Task: estimate the DFT (r2SCAN) result for cubic InAgRuSc [F-43m].
Answer: energy above hull 96 meV/atom, cohesive energy 4.18 eV/atom, states at Fermi level 0.58 per eV per atom, unenhanced Sommerfeld coefficient 5.44 mJ/(mol K²) and density 8.69 g/cm³

Task: estimate the DFT (r2SCAN) result for Tb4Ir7Ge6 [Im-3m] (remark: 4f levels left out).
Answer: energy above hull 0.0 meV/atom, states at Fermi level 0.30 per eV per atom, unenhanced Sommerfeld coefficient 12.1 mJ/(mol K²), density 13.69 g/cm³ and formation energy with spin-orbit coupling -0.942 eV/atom

Task: estimate the r2SCAN+rVV10 result for La2SnP [Cmcm].
Answer: energy above hull 27 meV/atom, cohesive energy 5.22 eV/atom, states at Fermi level 0.48 per eV per atom, unenhanced Sommerfeld coefficient 4.48 mJ/(mol K²), density 5.94 g/cm³ and formation energy with spin-orbit coupling -1.357 eV/atom

Q: What does DFT (r2SCAN) give for orthorhombic PtNb6Ta5 [Immm]?
A: The energy above hull is 33 meV/atom, the cohesive energy is 7.15 eV/atom, the states at Fermi level is 0.91 per eV per atom, the unenhanced Sommerfeld coefficient is 25.7 mJ/(mol K²), the density is 12.96 g/cm³ and the formation energy with spin-orbit coupling is -0.144 eV/atom.

Q: What does DFT (r2SCAN) give for hexagonal Al3Rh2FeTi3 [P-62m]?
A: The energy above hull is 82 meV/atom, the cohesive energy is 5.14 eV/atom, the states at Fermi level is 0.38 per eV per atom, the unenhanced Sommerfeld coefficient is 8.10 mJ/(mol K²) and the density is 6.18 g/cm³.

Q: What does DFT (r2SCAN) give for tetragonal AuPd3Fe2 [P4/mmm]?
A: The energy above hull is 18 meV/atom, the cohesive energy is 4.31 eV/atom, the states at Fermi level is 0.70 per eV per atom, the unenhanced Sommerfeld coefficient is 9.90 mJ/(mol K²), the density is 11.93 g/cm³ and the formation energy with spin-orbit coupling is -0.131 eV/atom.

Q: What does DFT (r2SCAN) give for tetragonal Pd9TaMg2 [P4/mmm]?
A: The energy above hull is 20 meV/atom, the cohesive energy is 4.53 eV/atom, the states at Fermi level is 0.64 per eV per atom, the unenhanced Sommerfeld coefficient is 18.0 mJ/(mol K²), the density is 10.8 g/cm³ and the formation energy with spin-orbit coupling is -0.507 eV/atom.

Q: What does DFT (r2SCAN) give for Y2NiRu [Fm-3m]?
A: The energy above hull is 13 meV/atom, the cohesive energy is 5.14 eV/atom, the states at Fermi level is 0.35 per eV per atom, the unenhanced Sommerfeld coefficient is 3.32 mJ/(mol K²) and the density is 7.20 g/cm³.

Task: estimate the DFT (r2SCAN) result for Nb6Ru5Ir [Cm].
Answer: energy above hull 0.0 meV/atom, cohesive energy 6.80 eV/atom, states at Fermi level 0.51 per eV per atom, unenhanced Sommerfeld coefficient 14.5 mJ/(mol K²), density 10.98 g/cm³ and formation energy with spin-orbit coupling -0.365 eV/atom

Q: What does DFT (r2SCAN) give for orthorhombic AlCo2LaC [Cmcm]?
A: The energy above hull is 139 meV/atom, the cohesive energy is 5.13 eV/atom, the states at Fermi level is 0.56 per eV per atom, the unenhanced Sommerfeld coefficient is 6.55 mJ/(mol K²) and the density is 6.48 g/cm³.

Q: What does DFT (r2SCAN) give for tetragonal Zn4PtPd3La2 [P-4m2]?
A: The energy above hull is 45 meV/atom, the cohesive energy is 3.89 eV/atom, the states at Fermi level is 0.48 per eV per atom, the unenhanced Sommerfeld coefficient is 11.4 mJ/(mol K²), the density is 9.08 g/cm³ and the formation energy with spin-orbit coupling is -0.713 eV/atom.

Task: estimate the r2SCAN+rVV10 result for Ca2PdGa [R3m].
Answer: energy above hull 103 meV/atom, cohesive energy 3.53 eV/atom, states at Fermi level 0.69 per eV per atom, unenhanced Sommerfeld coefficient 6.44 mJ/(mol K²) and density 3.71 g/cm³

Task: estimate the DFT (r2SCAN) result for Ti4GaSnC2 [P-6m2].
Answer: energy above hull 2 meV/atom, cohesive energy 5.83 eV/atom, states at Fermi level 0.32 per eV per atom, unenhanced Sommerfeld coefficient 6.00 mJ/(mol K²), density 5.89 g/cm³ and formation energy with spin-orbit coupling -0.825 eV/atom

Task: estimate the r2SCAN+rVV10 result for rhombohedral EuRaTe2 [R-3m].
Answer: energy above hull 30 meV/atom, cohesive energy 4.22 eV/atom, states at Fermi level 0.14 per eV per atom, unenhanced Sommerfeld coefficient 1.32 mJ/(mol K²), density 6.49 g/cm³ and formation energy with spin-orbit coupling -1.946 eV/atom

Q: What does DFT (r2SCAN) give for hexagonal InZn [P63/mmc]?
A: The energy above hull is 23 meV/atom, the cohesive energy is 1.92 eV/atom, the states at Fermi level is 0.30 per eV per atom, the unenhanced Sommerfeld coefficient is 1.42 mJ/(mol K²) and the density is 7.10 g/cm³.

Task: estimate the DFT (r2SCAN) result for tetragonal PtPd2Y [P4/mmm].
Answer: energy above hull 0.0 meV/atom, cohesive energy 5.45 eV/atom, states at Fermi level 0.48 per eV per atom, unenhanced Sommerfeld coefficient 4.48 mJ/(mol K²), density 12.01 g/cm³ and formation energy with spin-orbit coupling -0.931 eV/atom